Computed values

## La3Ta2N6 (I4/mmm)
Eliashberg theory (on r2SCAN's linear response, with PBEsol's spin-orbit correction) results
electron–phonon coupling constant times mean square phonon energy (r2SCAN, including any spin–orbit correction): 563 meV²
α²F-weighted log-average phonon energy from r2SCAN, including any correction for SOC: 24.9 meV

## Sc4ZrP5 (Immm)
r²SCAN results
electron–phonon coupling constant times mean square phonon energy (r2SCAN, including any spin–orbit correction): 195 meV²
α²F-weighted log-average phonon energy from r2SCAN, including any correction for SOC: 27.3 meV